Calculations on C12H12Br4N2O4 [C2/c] with r2SCAN+rVV10 yield an electron effective mass at 2° from the c axis of 5.8 m₀ and an electron effective mass along b of 7.6 m₀.
Calculations on CaCu2SiSe4 [I-42m] with PBEsol yield a minimum optical phonon frequency ω_min at the Γ point (imaginary modes negative) of 24.69 cm^-1.
With r2SCAN shifted to the HSE06 gap, we obtain for Li2SrPuO6 [R-3] a zero-frequency electronic refractive index of 2.08, an ε_inf of 4.33, a 589 nm refractive index of 2.22, an optical birefringence (λ → ∞) of 0.102, a birefringence Δn at 589 nm of 0.160 and a direct absorption onset at α = 1 μm⁻¹ of 2.50 eV.
Calculations on AlB2-type TiB2 [P6/mmm] with r2SCAN yield a ⟨V_Bader⟩(Ti) of 8.3 Å3 and a ⟨V_Bader⟩(B) of 8.6 Å3.
With r2SCAN, we obtain for the (110) surface plane of Ta5PtZn2 [P-4m2] an electron work function of 4.16 eV.
With r2SCAN+rVV10 with HSE06 band edges, we obtain for I4/mmm SrO2(001) on P-4m2 InGaAs2(100) [zincblende (110)] a valence-band edge of SrO2 above that of InGaAs2 of -1.42 eV and a conduction-band edge of SrO2 above that of InGaAs2 of 2.73 eV.
Calculations on Sc3MgCu2 [P4/mmm] with r2SCAN yield a density of electronic states at ε_F of 0.61 per eV per atom.
With r2SCAN, we obtain for Pd8Zn2Al [C2/m] an interband part of Im ε(ω) at a photon energy of 3 eV of 11 and an interband part of Im ε(ω) at a photon energy of 5 eV of 5.4.
With r2SCAN, we obtain for Zr3Co2Si7 [P2/m] an average Zr Bader charge of 1.56 e, an average Co Bader charge of -1.44 e and an average Si Bader charge of -0.26 e.
Calculations on a PtPb4 contact on AlGaN2 (10-10) with r2SCAN with HSE06 band edges (remark: this method failed its lab check) yield a Schottky barrier Φ_n of 2.09 eV and a Schottky barrier Φ_p of 2.09 eV.
Calculations on CaSn2S5 [P-1] with r2SCAN+rVV10 yield a volume of 24.2 A^3/atom.
Calculations on Rb2Mg(TeO3)2 [R-3m] with r2SCAN shifted to the HSE06 gap yield a zero-frequency electronic refractive index of 1.83, an ε_inf of 3.34, a 589 nm refractive index of 1.87, an optical birefringence (λ → ∞) of 0.162, a birefringence Δn at 589 nm of 0.182 and an Abbe number V_d of 30.
With r2SCAN shifted to the HSE06 gap, we obtain for Na2Mn2VSe4 [C2/m] a refractive index at 589 nm normal to the ab plane of 2.43, a refractive index along the b axis at 589 nm of 2.60 and a refractive index at 589 nm for light polarized along a of 2.75.
Calculations on mobile holes (h⁺) in beta-silver bismuth selenide with r2SCAN + SOC (remark: The undoped crystal's own electrons and holes change the coefficient by 10 μV/K or more up to 10¹⁸ per cm³ at 300 K, up to 10¹⁹ at 600 K and up to 10²⁰ at 900 K, and the second set's often at heavier doping and lower temperature too. Those values hang on the gap, and on giving electrons and holes the same relaxation time. r2SCAN usually makes a gap too narrow. HSE06 gives these bands a gap of 0.38 eV) yield a thermoelectric power (TEP) at 300 K with doping of 1e+18 per cubic centimetre of 522 μV K⁻¹, a thermoelectric power (TEP) at 300 K with doping of 1e+19 per cubic centimetre of 372 μV K⁻¹, a thermoelectric power (TEP) at 300 K with doping of 1e+20 per cubic centimetre of 196 μV K⁻¹ and a thermoelectric power (TEP) at 300 K with doping of 1e+21 per cubic centimetre of 70 μV K⁻¹.
With r2SCAN, we obtain for Hf in dilute solid solution in hexagonal Mn3Ge [P63/mmc] (remark: it replaces Mn) an enthalpy of dissolution per solute atom at saturation of 1.31 eV, a solute misfit volume of 12.2 Å³ per solute atom and a magnetic moment m of the solute of -0.4 Bohr magnetons.
With r2SCAN+rVV10 with HSE06 band edges, we obtain for the Rb2O (111)/MgBr2 (0001) heterojunction, fit 2 a valence-band edge of Rb2O above that of MgBr2 of 5.02 eV and a conduction-band edge of Rb2O above that of MgBr2 of 2.30 eV.